DFT results

Crystal & Symmetry & Functional & Remark & Result \\
\hline
Nb1 O6 Pb2 Ti1 & No. 107 & PBEsol & - & unit cell volume (20 atoms) 252.7 Å³ \\
zinc-blende SnSi & - & r2SCAN & - & unit cell volume 217.7 Å³; number of atoms in the cell 8 \\
Ag2 Hf1 S6 W1 & No. 146 & MACE-MPA-0 (machine-learned potential) & - & cell volume (hexagonal axes, Z = 3) 603.3 Å³ \\
Cu2CdTiS4 & I-42m & HSE06 & - & cell volume (Z = 2) 326.8 Å³ \\
Pt3 Rb2 S4 & No. 69 & WC & - & unit-cell volume 887.7 Å³; number of atoms in the cell 36; volume per atom 24.66 Å³ \\
Cs1 H1 Se1 & No. 11 & AM05 & - & volume of the conventional unit cell (6 atoms) 209.4 Å³ \\
rock-salt hafnium mononitride & No. 225 & PW91 & - & cell volume (Z = 4) 93.48 Å³ \\
In1 Ni1 Sn1 & No. 160 & r2SCAN & - & cell volume (hexagonal axes, Z = 3) 181.9 Å³ \\
FeCuAlGe & F-43m & PBEsol & - & unit cell volume (Z = 4) 197.1 Å³ \\
Cu1 P1 Sr1 & No. 194 & SevenNet-l3i5 (machine-learned potential) & - & volume of the unit cell 126.1 Å³; number of atoms in the cell 6 \\
cubic SZO & - & LAK & - & unit cell volume (Z = 1) 72.80 Å³ \\
C$_6$H$_5$ClN$_2$ & No. 2 & PET-OMat-S+D3(BJ) (machine-learned potential) & - & unit cell volume (Z = 2) 321.8 Å³ \\
Ca1 O4 Zn3 & No. 8 & PBE & - & unit-cell volume (Z = 2) 218.4 Å³ \\
Mo1 N2 W1 & No. 164 & PBE+rVV10L & - & unit cell volume 40.41 Å³; number of atoms in the cell 4 \\
ReRu & R-3m & PBEsol & - & unit cell volume (hexagonal axes, Z = 3) 83.87 Å³ \\
Cr1 Cs1 O8 S2 & No. 147 & MACE-MPA-0 (machine-learned potential) & - & volume of the conventional unit cell 187.8 Å³; number of atoms in the cell 12 \\
Ra3MoO6 & R-3 & r2SCAN & - & unit cell volume (hexagonal axes) 540.6 Å³; number of atoms in the cell 30 \\
discandium carbide & No. 166 & PBEsol & - & cell volume V (hexagonal axes) 155.3 Å³; number of formula units Z 3 \\
Cs2EuBr2Cl2 & I4/mmm & r²SCAN+rVV10 & - & unit cell volume 553.3 Å³; number of formula units Z 2; volume per atom 39.52 Å³ \\
Al1 As1 Ga1 P1 & No. 6 & PBEsol & - & unit cell volume 172.0 Å³; number of atoms in the cell 8 \\
F3 Li1 Zn1 & No. 62 & r2SCAN & - & unit cell volume (Z = 4) 203.6 Å³ \\
B1 C2 La1 Li2 & No. 139 & r2SCAN & - & unit cell volume (12 atoms) 152.9 Å³ \\
lanthanum orthophosphate & No. 14 & PBE & - & volume of the unit cell 316.6 Å³; number of formula units Z 4 \\
strontium hafnate & No. 160 & PET-OMAD-S (machine-learned potential) & - & volume of the unit cell (hexagonal axes) 206.6 Å³; number of atoms in the cell 15 \\
TiS3 & Cmcm & GFN1-xTB (tight binding) & doubtful: it relaxed to a cell whose proportions differ from the given one's by over 8% & cell volume V 259.0 Å³; number of atoms in the cell 16; volume per atom 16.19 Å³ \\
Ce2 O2 S1 & No. 164 & r2SCAN & - & cell volume V (Z = 1) 95.05 Å³ \\
B1 Ga1 P2 & No. 156 & PBE+D3(BJ) & - & conventional cell volume 63.27 Å³; number of formula units Z 1; volume per atom 15.82 Å³ \\
Z-phase TaCrN & - & AM05 & - & volume of the conventional unit cell 64.98 Å³; number of formula units Z 2; volume per atom 10.83 Å³ \\
σ-Ta$_2$Al & - & r2SCAN & - & volume of the unit cell (Z = 10) 509.7 Å³ \\
Rb2 Se5 & No. 12 & B1WC & - & unit cell volume (Z = 2) 419.5 Å³ \\
Ca1 O7 Si2 Ti1 & No. 5 & r2SCAN & - & cell volume 251.7 Å³; number of formula units Z 2; volume per atom 11.44 Å³ \\
Cl12 Li2 Pb1 Zn3 & No. 162 & rev-vdW-DF2 & - & unit-cell volume (18 atoms) 396.5 Å³ \\